At the DFT-PBEsol level, AuAgTa10 (C2/m, No. 12) shows a unit cell volume (24 atoms) of 418.8 Å³.
According to DFT-PBEsol, SrHgO2 (Pnma) has a unit-cell volume (Z = 4) of 249.6 Å³.
According to HSE03, ZnPt2Ge2 (P-3m1, No. 164) has a cell volume (5 atoms) of 84.40 Å³.
At the r2SCAN+rVV10 level, Pt3Mg (I4/mmm, No. 139) shows a unit cell volume of 240.8 Å³ and a number of atoms in the cell of 16.
According to PBE0, HgPb3STe3 (R3m, No. 160) has a volume of the unit cell (hexagonal axes, 24 atoms) of 738.9 Å³.
At the r2SCAN+rVV10 level, Ag3TeBr (R3, No. 146) shows a volume of the conventional unit cell (hexagonal axes, Z = 3) of 371.1 Å³ and a volume per atom of 24.74 Å³.
At the CHGNet 0.3.0 (machine-learned potential) level, Ta2O5 (Cmmm, No. 65) shows a unit cell volume (14 atoms) of 198.0 Å³.
At the DFT-PBEsol level, Cu shows a unit cell volume (4 atoms) of 45.44 Å³ and a volume per atom of 11.36 Å³.
At the DFT (LDA) level, TaV3Ge2C2 (P3m1) shows a unit cell volume (Z = 1) of 95.08 Å³.
At the DFT-r2SCAN level, Lu2C2Te (C2/m, No. 12) shows a unit cell volume (10 atoms) of 184.4 Å³.
At the PET-OMat-S (machine-learned potential) level, Nb2MoNi (Fm-3m) shows a unit cell volume of 254.2 Å³ and a number of formula units Z of 4.
At the MACE-MPA-0 (machine-learned potential) level, CaLaTi2O6 (Fm-3m) shows a unit cell volume (Z = 4) of 483.8 Å³ and a volume per atom of 12.09 Å³.
At the PBEsol+D3(BJ) level, Ag2CaTe2 (P-3m1, No. 164) shows a unit-cell volume of 127.2 Å³ and a number of formula units Z of 1.
At the r2SCAN+rVV10 level, Ga2K3As2 (Immm, No. 71) shows a volume of the unit cell of 406.0 Å³ and a number of formula units Z of 2.
According to PET-OMat-S (machine-learned potential), Ga6Ti2C (Fm-3m, No. 225) has a cell volume V (Z = 4) of 562.9 Å³.
At the DFT-r2SCAN level, Al3Ni2Nb (P4/mmm, No. 123) shows a cell volume (6 atoms) of 79.77 Å³.
At the DFT-r2SCAN level, Ir2W (Cmcm, No. 63) shows a unit cell volume (Z = 4) of 175.3 Å³ and a volume per atom of 14.61 Å³.
At the DFT-r2SCAN level, Cd6Se4TeS (Cm) shows a conventional cell volume (24 atoms) of 701.3 Å³.
At the r2SCAN0 level, BeF2 (P42/m, No. 84) shows a cell volume of 361.9 Å³ and a number of formula units Z of 8.
At the DFT-r2SCAN level, TiAg2O3 (Cmc21, No. 36) shows a unit cell volume (24 atoms) of 353.3 Å³ and a volume per atom of 14.72 Å³.
According to DFT-PBE, Cu4SrCTe (R3m, No. 160) has a unit cell volume (hexagonal axes, 21 atoms) of 360.1 Å³.
According to HISS+SOC, Hf2Ge (I4/mcm, No. 140) has a cell volume V of 229.7 Å³ and a number of atoms in the cell of 12.
At the DFT-r2SCAN level, NiPtHf2Ge2 (Cm, No. 8) shows a cell volume V of 213.6 Å³ and a number of atoms in the cell of 12.
At the MACE-MPA-0 (machine-learned potential) level, AlCuScLi (F-43m, No. 216) shows a unit cell volume (16 atoms) of 244.7 Å³.
At the DFT-PBEsol level, AgLi5 (P-62m, No. 189) shows a unit-cell volume (Z = 1) of 103.4 Å³ and a volume per atom of 17.23 Å³.
At the WC level, TiZr2GeO8 (Pmmm, No. 47) shows a unit cell volume of 136.9 Å³ and a number of formula units Z of 1.
At the DFT (LDA) level, ordered NiGe0.5Si0.5 (P21/m, No. 11) shows a unit cell volume of 193.0 Å³, a number of atoms in the cell of 16 and a volume per atom of 12.06 Å³.
According to rev-vdW-DF2, zinc-blende BP (F-43m, No. 216) has a unit-cell volume (8 atoms) of 93.50 Å³.
At the DFT-PBEsol level, Y3GeF5 (P-62m, No. 189) shows a unit cell volume (9 atoms) of 155.1 Å³ and a volume per atom of 17.23 Å³.
At the rigid-ion Morse (force field) level, ilmenite-type ZnSiO3 (R-3, No. 148) shows a conventional cell volume (hexagonal axes, 30 atoms) of 272.1 Å³.
According to DFT-PBE, SnInCu9Sb (P4mm, No. 99) has a unit-cell volume of 176.3 Å³, a number of atoms in the cell of 12 and a volume per atom of 14.70 Å³.
According to r2SCAN+U, LiCoCrO7P (P1, No. 1) has a unit cell volume of 149.6 Å³, a number of atoms in the cell of 11 and a volume per atom of 13.60 Å³.